Q: What does r²SCAN+rVV10 give for Cd2ZnS3 (space group Imm2, #44)?
A: The smallest vertical gap to the next band up among states near the conduction band edge is 2.56 eV, the smallest principal value of the conduction-band effective mass tensor is 0.17 m₀, the maximum directional electron effective mass is 0.18 m₀, the energy of the lowest opposite-spin conduction state above the conduction band minimum is 0.00 eV, the vertical energy gap from the conduction band edge to the next band up is 2.70 eV and the minimum splitting between the top two valence bands near the VBM is 0.00 eV.